PBEsol gives GaAlHgSe2 (C2/m) a unit-cell volume of 530.4 Å³ and a number of atoms in the cell of 20. MACE-MPA-0 (machine-learned potential) gives Ag4Ru (R-3m) a cell volume V (hexagonal axes, Z = 3) of 255.0 Å³. HSE06 predicts that Ni3PdC (Pm-3m) has a cell volume V of 53.19 Å³ and a number of atoms in the cell of 5. HSE06 gives Ga4AsSb3 (Pmm2) a cell volume of 218.8 Å³, a number of formula units Z of 1 and a volume per atom of 27.35 Å³. rSCAN predicts that InSc2N3 (P-3m1) has a cell volume V of 70.91 Å³ and a number of atoms in the cell of 6. r2SCAN+rVV10 gives ZrRb2Br6 (Fm-3m) a conventional cell volume of 1191 Å³ and a number of formula units Z of 4. PBEsol gives Al2PtIr (P4/mmm) a unit cell volume (Z = 1) of 55.57 Å³. rSCAN gives ZnCdO2 (P3m1) a unit cell volume of 55.35 Å³, a number of formula units Z of 1 and a volume per atom of 13.84 Å³. PET-OMat-S (machine-learned potential) gives RuTa5 (C2/m) a unit-cell volume of 209.0 Å³ and a number of formula units Z of 2. PBEsol gives CaLaNiCu (Amm2) a cell volume V (Z = 2) of 177.9 Å³ and a volume per atom of 22.24 Å³. HSE06 predicts that Ni3RhZr8 (P422) has a cell volume of 222.8 Å³ and a number of atoms in the cell of 12. BKS (force field) gives low cristobalite (SiO2) a unit cell volume (Z = 4) of 158.1 Å³ and a volume per atom of 13.18 Å³. CHGNet 0.3.0 (machine-learned potential) predicts that In2CuLiTe4 (I-4) has a conventional cell volume (Z = 2) of 518.8 Å³ and a volume per atom of 32.42 Å³. r2SCAN gives SnTiSe2 (P63/mmc) a conventional cell volume of 191.4 Å³ and a number of formula units Z of 2. HSE06 predicts that Cu4As (I4/m) has a cell volume (Z = 2) of 129.0 Å³. r2SCAN predicts that Pt2EuAs2 (P4/nmm) has a volume of the unit cell of 195.6 Å³ and a number of atoms in the cell of 10. optPBE-vdW gives SrLaAg2Sb2 (P-3m1) a unit cell volume of 170.3 Å³ and a number of atoms in the cell of 6. r2SCAN predicts that Cd2Ca3Ge4 (C2/m) has a volume of the conventional unit cell of 420.0 Å³, a number of formula units Z of 2 and a volume per atom of 23.33 Å³. rVV10 gives SnH3BCl5NSi (P21/m) a conventional cell volume (Z = 2) of 498.3 Å³. r2SCAN gives MgCaSbH (P-6m2) a cell volume V (4 atoms) of 83.06 Å³. HSE03 gives In5Al2AsSb6 (R3m) a volume of the conventional unit cell (hexagonal axes, 42 atoms) of 1367 Å³. r2SCAN gives Ta2Ni5 (Ibam) a conventional cell volume (Z = 4) of 348.5 Å³. PET-OMAD-S (machine-learned potential) predicts that GaMg3La4 (R-3m) has a cell volume V (hexagonal axes) of 686.3 Å³ and a number of atoms in the cell of 24. r2SCAN gives Pt3Zr5 (P63/mcm) a volume of the conventional unit cell of 318.2 Å³ and a number of formula units Z of 2.